Simulation summary

crystal & symmetry & system & method & cubic forces at classical thermal displacements percent of harmonic & four phonon percent of heat carrying phonons scattering & tunnelling percent of conductivity \\
\hline
tetragonal Nb₃B₂ & P4/mbm, no. 127 & at a temperature of 600 K & r2SCAN meta-GGA & 13 & 15 & 0.00 \\
monoclinic RbBS₃ & P2₁/c, no. 14 & at a temperature of 300 K & r2SCAN meta-GGA & 17 & 15 & 14 \\
hexagonal La₃NiGaS₇ & P6₃, no. 173 & at a temperature of 300 K & r2SCAN meta-GGA & 18 & 5 & 12 \\
monoclinic SrCaLaSbO₆ & Pc, no. 7 & at a temperature of 600 K & r2SCAN meta-GGA & 21 & 16 & 28 \\
TmNiBi & F-43m & at 300 K & r2SCAN meta-GGA & 15 & 7 & 1 \\
orthorhombic BaB₅O₇F₃ & Cmc2₁, no. 36 & at a temperature of 300 K & r2SCAN meta-GGA & 11 & 30 & 35 \\
rhombohedral Ba₄HfS₆ & R-3c, no. 167 & at a temperature of 300 K & r2SCAN+rVV10 & 17 & 4 & 11 \\
hexagonal Mn₃Al₉Si & P6₃/mmc, no. 194 & at a temperature of 300 K & r2SCAN meta-GGA & 15 & 6 & 6 \\
orthorhombic LaY₇O₁₂ & I2₁2₁2₁, no. 24 & at a temperature of 600 K & r2SCAN meta-GGA & 20 & 4 & 20 \\
spinel Er₂MgSe₄ & - & at a temperature of 300 K & r2SCAN+rVV10 & 20 & 11 & 4 \\
CaB2S4 & Cccm & at 600 K & r2SCAN meta-GGA & 21 & 14 & 8 \\
tetragonal MgGa₂SiAs₄ & I-42m, no. 121 & at a temperature of 300 K & r2SCAN meta-GGA & 17 & 9 & 0.00 \\
rhombohedral MgMnSc₄S₈ & R3m, no. 160 & at a temperature of 300 K & r2SCAN meta-GGA & 20 & 6 & 7 \\
rhombohedral Ba₂TeSe & R-3m, no. 166 & at a temperature of 600 K & r2SCAN+rVV10 & 28 & 23 & 4 \\
hexagonal Sc₃AsTe₃ & P6₃/m, no. 176 & at a temperature of 300 K & r2SCAN+rVV10 & 19 & 3 & 4 \\
monoclinic Na₂PdO₃ & C2/m, no. 12 & at a temperature of 600 K & r2SCAN meta-GGA & 22 & 22 & 10 \\